| Formula | Space group | Method | Magnetization [T] | Spin polarization at E$_F$ [%] |
|---|---|---|---|---|
| Li4V3(CO3)6 | P-1 | r²SCAN+U | 0.27 | 100 |